First-principles data

Task: estimate the HSE06+SOC result for electron carriers in cubic K2Sn2O3.
Answer: Seebeck coefficient S at T = 600 K and doping concentration 1e+18 cm⁻³ -615 μV/K, Seebeck coefficient S at T = 600 K and doping concentration 1e+19 cm⁻³ -418 μV/K, Seebeck coefficient S at T = 600 K and doping concentration 1e+20 cm⁻³ -234 μV/K and Seebeck coefficient S at T = 600 K and doping concentration 1e+21 cm⁻³ -113 μV/K

Q: What does r²SCAN give for Sc2MnRu3 (space group P63/mmc)?
A: The ⟨V_Bader⟩(Sc) is 10.9 Å³, the ⟨V_Bader⟩(Mn) is 13.4 Å³ and the ⟨V_Bader⟩(Ru) is 20.4 Å³.

Q: What does HSE give for Rb2SnClBr5 (space group I4mm)?
A: The effective mass of electrons is 0.41 m0.

Task: estimate the HSE result for the point defect In$_{Ga}$ in indium-gallium-zinc-oxygen glass (14.3 at.% In, 14.3 at.% Ga, 14.3 at.% Zn and 57.1 at.% O) (averaged over sites) (remark: this method missed its lab check; a learned potential made the glass).
Answer: ε_vert(+1→0) − E_VBM 1.69 eV and vertical (Franck–Condon) +1 → 0 transition level below the CBM 1.07 eV

Q: What does r²SCAN give for a (010) slab of orthorhombic Pd3Pt2Sb (palladium platinum antimonide) (space group #65)?
A: The work function φ is 4.55 eV.

Task: estimate the vdW-DF-cx result for tetragonal La2TiZnTa2O2 (space group #115).
Answer: DOS within ~0.2 eV of EF 1.402 states/eV per atom

Q: What does r²SCAN give for rhombohedral Sr24Nb15O60(SeO4) (space group #160) (remark: the magnetic order is undecided)?
A: The largest atom-resolved magnetic moment is 0.22 μB and the saturation magnetic polarisation Js is 0.01 T.

Task: estimate the r2SCAN shifted to the HSE06 gap result for orthorhombic Eu(BF4)Cl (space group #31).
Answer: refractive index for 589 nm light polarised parallel to the a-axis 1.60, refractive index at 589 nm for light polarized along b 1.59 and refractive index along the c axis at 589 nm 1.59